Calculated properties

PBEsol gives Ga2Al2AsSb3 (R3m) a lowest zone-center optical phonon frequency (negative if imaginary) of 37.92 1/cm.
HSE06 gives trigonal MgTlO$_6$I (No. 149) (P = 16 GPa) a lowest zone-center optical phonon frequency (negative if imaginary) of 84.86 1/cm.
PBEsol predicts that tetragonal Au$_2$Ni$_2$AsP (No. 99) has a lowest zone-center optical phonon frequency (negative if imaginary) of 41.60 1/cm.
r2SCAN predicts that trigonal In$_2$Ga$_2$Sb$_3$As (No. 156) (-1.5% equibiaxial strain in (0001)) has a lowest zone-center optical phonon frequency (negative if imaginary) of 31.29 1/cm.
r2SCAN predicts that beta-cristobalite silica (No. 122) (-1% [110] uniaxial strain) has a lowest zone-center optical phonon frequency (negative if imaginary) of 142.7 1/cm, an orientation-averaged phonon thermal conductivity at 300 K of 12.99 W/m·K, a κ$_L$ (⊥ c, 300 K) of 13.41 W/m·K, a phonon thermal conductivity along the c-axis at 300 K of 12.15 W/m·K and a lattice thermal conductivity (κ$_{xx}$ + κ$_{yy}$ + κ$_{zz}$)/3 at 300 K with one isotope per element of 13.01 W/m·K. As measured, unstrained SiO2 (amorphous, vitreous silica) has a thermal conductivity of 1.4 W/(m K) (298 K). As measured, unstrained SiO2 (quartz, P3121) has a thermal conductivity of 13 W/(m K) (single crystal, along c, approximate value). As measured, unstrained SiO2 (α-quartz, P3121) has a thermal conductivity of 6.8 W/(m K) (single crystal, in the basal plane, 273 K).
PET-OMat-S (machine-learned potential) gives hexagonal Zr$_2$InN (No. 194) (under biaxial strain of +1.5% in the (0001) plane, other dimensions fixed) a lowest zone-center optical phonon frequency (negative if imaginary) of 56.94 1/cm.
r2SCAN predicts that monoclinic CuCdAlS$_3$ (No. 8) (+1% equibiaxial strain in (001)) has a lowest zone-center optical phonon frequency (negative if imaginary) of 60.92 1/cm.
PET-OMAD-S (machine-learned potential) gives tetragonal Ta$_2$NbRu (No. 123) (-1.5% equibiaxial strain in (100)) a lowest zone-center optical phonon frequency (negative if imaginary) of 116.9 1/cm.
PET-MAD-S 1.6 (machine-learned potential) predicts that orthorhombic SrCaAu$_2$Zn (No. 44) (+2% [001] uniaxial strain) has a lowest zone-center optical phonon frequency (negative if imaginary) of 55.60 1/cm.
HSE06 predicts that tetragonal yttrium platinum borocarbide (No. 139) has a lowest zone-center optical phonon frequency (negative if imaginary) of 64.19 1/cm.
MACE-MPA-0 (machine-learned potential) gives tetragonal BaSrCa$_2$As$_2$O (No. 107) a lowest zone-center optical phonon frequency (negative if imaginary) of 67.43 1/cm.
PET-OMat-S (machine-learned potential) predicts that hexagonal PdWP$_2$ (No. 194) has a lowest zone-center optical phonon frequency (negative if imaginary) of 65.39 1/cm.
PBEsol gives trigonal RbNaZn$_2$As$_2$ (No. 164) (in the unit cell of RbNaZn$_2$P$_2$) a lowest zone-center optical phonon frequency (negative if imaginary) of 54.19 1/cm.
r2SCAN predicts that Sc3GaN4 (I4/mmm) (at 2.5 GPa) has a lowest zone-center optical phonon frequency (negative if imaginary) of 76.31 1/cm.
PET-OMat-S (machine-learned potential) predicts that TiAg5 (P4/mmm) has a lowest zone-center optical phonon frequency (negative if imaginary) of 52.97 1/cm.
PBEsol predicts that hexagonal Hf$_6$PtAl$_2$ (No. 189) (-1% equibiaxial strain in (11-20)) has a lowest zone-center optical phonon frequency (negative if imaginary) of 81.02 1/cm.
rigid-ion Morse (force field) gives tetragonal TiGeO$_4$ (No. 119) (-3.6% equibiaxial strain in (110)) a lowest zone-center optical phonon frequency (negative if imaginary) of 242.2 1/cm.
PBEsol predicts that KBe2BO3F2 (R32) (-2.25% biaxial strain in the (10-10) plane) has a lowest zone-center optical phonon frequency (negative if imaginary) of 69.51 1/cm, an average high-frequency dielectric constant of 2.252 and a long-wavelength index of refraction (isotropic average) of 1.501. When unstrained KBe2BO3F2 (R32) is measured, the refractive index is 1.487 (at 400 nm, in the basal plane).
PBEsol gives hexagonal hafnium monosilicide (No. 194) a lowest zone-center optical phonon frequency (negative if imaginary) of 80.25 1/cm.
PET-OMat-S (machine-learned potential) gives HfIrCu (Cmcm) (-0.8% biaxial strain in the (010) plane) a lowest zone-center optical phonon frequency (negative if imaginary) of 80.19 1/cm.
SevenNet-0 (machine-learned potential) predicts that rhombohedral Ti$_3$Mo$_2$Si$_2$C$_7$ (No. 160) has a lowest zone-center optical phonon frequency (negative if imaginary) of 31.99 1/cm.
HSE06+D3(BJ) predicts that HfTiTe4 (P2/m) (at 6 GPa) has a lowest zone-center optical phonon frequency (negative if imaginary) of 93.37 1/cm.
r2SCAN gives orthorhombic BeCdPo$_2$ (No. 31) a lowest zone-center optical phonon frequency (negative if imaginary) of 23.74 1/cm.
r2SCAN predicts that Ca2PtIn (P4/mmm) has a lowest zone-center optical phonon frequency (negative if imaginary) of 68.26 1/cm.